DFT results

| crystal | space group | functional | result |
|---|---|---|---|
| Pb2SnV6O18 | R3m | PBE+U | unit-cell volume (hexagonal axes, Z = 3) 1067 Å³ |
| tetragonal Pt4Rh4V | I4/mmm, no. 139 | PET-OMat-S (machine-learned potential) | unit cell volume (18 atoms) 262.1 Å³ |
| tetragonal Au2Y | I4/mmm, no. 139 | r2SCANh | cell volume V 124.7 Å³; number of atoms in the cell 6 |
| tetragonal WTa4 | I4/m, no. 87 | PET-OMat-S (machine-learned potential) | unit cell volume 178.2 Å³; number of formula units Z 2; volume per atom 17.82 Å³ |